Simulation summary

We ran r²SCAN+rVV10 on rhombohedral Rb3PaU3Se8 (R-3m) and found that its energy above hull is 10 meV/atom, its cohesive energy is 4.89 eV/atom and its density is 6.02 g/cm³.
We ran HSE06 hybrid DFT on holes in hexagonal SmPdAs (P6_3mc) and found that its Seebeck coefficient at 900 K (doping 1e+18 per cm³) is -5 μV/K, its Seebeck coefficient at 900 K (doping 1e+19 per cm³) is -5 μV/K, its Seebeck coefficient at 900 K (doping 1e+20 per cm³) is 3 μV/K and its Seebeck coefficient at 900 K (doping 1e+21 per cm³) is 33 μV/K.
When amorphous La–Al–Zr–O (21.9 at.% La, 12.9 at.% Al, 4.3 at.% Zr and 60.9 at.% O) is calculated with r²SCAN+rVV10 (remark: a learned potential made the glass; this method failed its lab check; its conductivities tend to be low), the Allen-Feldman thermal conductivity (100 K) is 0.409 W/(m K), the Allen-Feldman thermal conductivity (150 K) is 0.554 W/(m K), the Allen-Feldman thermal conductivity (200 K) is 0.654 W/(m K), the Allen-Feldman thermal conductivity (250 K) is 0.723 W/(m K), the Allen-Feldman thermal conductivity (400 K) is 0.827 W/(m K) and the Allen-Feldman thermal conductivity (500 K) is 0.858 W/(m K).
We ran r2SCAN meta-GGA on tetragonal Rh2PdPt9 (P4/mmm) and found that its mean field temperature is 591 K and its Curie Weiss temperature is 439 K.
We ran r2SCAN meta-GGA on trigonal Nb6C2N (P-3m1) and found that its interband ε2 (3 eV) is 18 and its interband ε2 (5 eV) is 12.
We ran r²SCAN+rVV10 with HSE06 band edges on cobalt substituting for magnesium in orthorhombic ordered Mg0.5Cd0.5Te (Pmc2_1) and found that its emission width at 300 K (hole capture at charge -1) is 0.24 eV.
When monoclinic CaNiIn (C2/m) is calculated with r2SCAN meta-GGA, the width of hyperbolic range is 0.00 eV and the mean interband ε2 from 800 to 2500 nm is 33.
We ran r2SCAN meta-GGA on tetragonal iron distannide (I4/mcm) and found that its largest atomic moment is 2.50 μB, its magnetisation is 0.00 T, its size of the spin polarisation at Fermi level is 0.00 % and its lead of parallel spins over the best other order is -63.4 meV per magnetic atom. In experiments on FeSn2 (I4/mcm), the ordered moment is 1.64 μB (C16 (CuAl2 type), for Fe, 5 K).